Calculated properties

At the r2SCAN+SOC level, Co2ZnIn (space group No. 47) shows a spin magnetization of 0.64 T.

According to r2SCAN+SOC, YMgCo2Ge2 (space group No. 164) has a spin magnetization of 0.21 T.

At the r2SCAN+SOC level, Pd4Cu (space group No. 139) shows a spin magnetization of 0.15 T.

According to r2SCAN+SOC, MnPt9Ga2 (space group P4/mmm) has a spin magnetization of 0.30 T.

At the r2SCAN+SOC level, Cs2KCrF6 (space group Fm-3m) shows a spin magnetization of 0.19 T.

According to r2SCAN+SOC, MnPd7As2 (space group No. 139) has a spin magnetization of 0.34 T.

According to r2SCAN+SOC, Sr2CrSnO6 (space group C2/m) has a spin magnetization of 0.19 T.

At the r2SCAN+SOC level, Cr2IrAl2B2 (space group No. 65) shows a spin magnetization of 0.13 T.

At the r2SCAN+SOC level, TiFe4Ga3 (space group No. 47) shows a spin magnetization of 0.99 T.

At the r2SCAN+SOC level, Ti5Fe4Al (space group P4/mmm) shows a spin magnetization of 0.15 T.

According to r2SCAN+SOC, Ni5RhGa2 (space group No. 55) has a spin magnetization of 0.30 T.

At the r2SCAN+SOC level, RhPd8Ag2 (space group No. 12) shows a spin magnetization of 0.27 T.

According to r2SCAN+SOC, MgV4Ir5 (space group No. 123) has a spin magnetization of 0.13 T.

At the r2SCAN+SOC level, Fe5Zn2Ga (space group No. 139) shows a spin magnetization of 1.50 T.

According to r2SCAN+SOC, MnPdRhS4 (space group No. 74) has a spin magnetization of 0.25 T.

According to r2SCAN+SOC, CuNiCr4Se8 (space group F-43m) has a spin magnetization of 0.40 T.

At the r2SCAN+SOC level, CuZn2MnS4 (space group No. 121) shows a spin magnetization of 0.30 T.

At the r2SCAN+SOC level, Co2Ni3Pt4 (space group No. 12) shows a spin magnetization of 0.80 T.

At the r2SCAN+SOC level, CrCo3Ni4 (space group No. 139) shows a spin magnetization of 1.28 T.

According to r2SCAN+SOC, fcc Co has a spin magnetization of 1.99 T. As measured, it has a saturation magnetisation of 1.759 T (γ).

At the r2SCAN+SOC level, NiPd2Pt9 (space group No. 123) shows a spin magnetization of 0.21 T.

At the r2SCAN+SOC level, Pd3Au (space group No. 139) shows a spin magnetization of 0.13 T.

According to r2SCAN+SOC, YScCr2O8 (space group No. 22) has a spin magnetization of 0.16 T.

At the r2SCAN+SOC level, ordered Sr0.5Ca0.5Ni2 (space group No. 216) shows a spin magnetization of 0.09 T.